DFT results

compound; space group; functional; remark; result
K2SnTe3; Cmce; DFT-PBE; -; "conventional cell volume (Z = 8) 1814 Å³; volume per atom 37.79 Å³"
SrZrPI; R3m; PET-MAD-S 1.6 (machine-learned potential); -; "conventional cell volume (hexagonal axes, 12 atoms) 327.7 Å³; volume per atom 27.31 Å³"
LiMgAuSn; F-43m; DFT-PBE; -; "conventional cell volume 301.8 Å³; number of atoms in the cell 16"
W5Si3-type pentavanadium trisilicide; -; DFT-r2SCAN; -; conventional cell volume (Z = 4) 410.9 Å³
PrZrN2; R-3m; DFT-r2SCAN; -; conventional cell volume (hexagonal axes, 12 atoms) 172.4 Å³
Mg2Zr5C4N2; R-3m; DFT-r2SCAN; -; "conventional cell volume (hexagonal axes) 526.5 Å³; number of atoms in the cell 39"
BaPtGe3; I4mm; DFT-PBEsol; -; "conventional cell volume (10 atoms) 210.9 Å³; volume per atom 21.09 Å³"
Mn2Ti3O8; C2/m; DFT-HSE06; -; "conventional cell volume 292.2 Å³; number of atoms in the cell 26"
ZnCo2Ga; Fm-3m; MACE-MPA-0 (machine-learned potential); -; "conventional cell volume 191.6 Å³; number of formula units Z 4"
BaMn2NP; Cmcm; DFT-PBEsol; not the ground state; "conventional cell volume 290.6 Å³; number of formula units Z 4"
beryllium telluride; Fm-3m; GFN1-xTB (tight binding); -; conventional cell volume (8 atoms) 139.3 Å³
FeZn3; Pmmn; DFT-r2SCAN; -; conventional cell volume (Z = 2) 106.5 Å³
ordered AlTe0.5Se0.5; P63mc; r²SCAN+D3(BJ); -; "conventional cell volume 224.1 Å³; number of atoms in the cell 8; volume per atom 28.02 Å³"
MnBi2SnO6; Cm; DFT-PBE; -; "conventional cell volume 307.9 Å³; number of formula units Z 2; volume per atom 15.39 Å³"
gold; Cmcm; DFT-PBEsol; -; "conventional cell volume 136.2 Å³; number of atoms in the cell 8; volume per atom 17.02 Å³"
TaNbC2; C2/m; DFT-PBEsol; -; "conventional cell volume 263.7 Å³; number of formula units Z 6"
YAgO2; P2/m; DFT-r2SCAN; -; "conventional cell volume 123.9 Å³; number of formula units Z 2"
TaNbW6S12Se4; Imm2; rVV10; -; "conventional cell volume 940.2 Å³; number of atoms in the cell 48; volume per atom 19.59 Å³"
BaPdZn2; Cmcm; DFT-PBEsol; -; "conventional cell volume 359.5 Å³; number of formula units Z 4"
AuIrF8; P-421m; DFT-PBE; -; conventional cell volume (20 atoms) 407.6 Å³
MgSnO2; P42mc; SevenNet-l3i5 (machine-learned potential); -; conventional cell volume (16 atoms) 298.6 Å³
La16CoCu15Sb32; I-42m; r²SCAN+rVV10; -; "conventional cell volume 3169 Å³; number of atoms in the cell 128"
Au3TeSe3Br; R3m; DFT-PBEsol; doubtful: it relaxed to a cell whose proportions differ from the given one's by over 8%; conventional cell volume (hexagonal axes, 24 atoms) 619.4 Å³
stannic oxide; I4/m; SevenNet-0 (machine-learned potential); -; conventional cell volume (Z = 8) 341.6 Å³